First-principles data

## cubic TlTe [Fm3̄m]
r²SCAN+rVV10 results
calculated density: 8.66 g/cm³
energy relative to the most stable decomposition products: 60 meV/atom
cohesive energy: 2.63 eV atom⁻¹
total DOS at the Fermi energy: 0.53 per eV per atom
expt.: TlTe (tetragonal, I4/mcm): density = 8.42 g/cm³

## rhombohedral MoZn₉ [R3m]
a learned potential, quasi-harmonic to first order, on a structure that the potential relaxed and DFT didn't results
αL (directional avg., 300 K, ML potential): 19.2 10⁻⁶/K
Grüneisen parameter γ at 300 K (MLIP): 2.02
thermal pressure coefficient αK_T at 300 K (MLIP): 5.46 MPa/K
linear thermal expansion coefficient along the a axis at 300 K from a machine-learning potential: 17.9 10⁻⁶/K
αb (300 K, MLIP): 17.9 10⁻⁶/K
coefficient of linear thermal expansion parallel to c at 300 K (machine learning force field): 22.0 10⁻⁶/K

## hexagonal Lu₂PuB₂ [P6̄m2]
DFT-PBE results
formation energy from the elements: -0.3 eV atom⁻¹

## Li2GeN2 [P-3m1]
DFT-r2SCAN results
calculated E_gap: 3.0 eV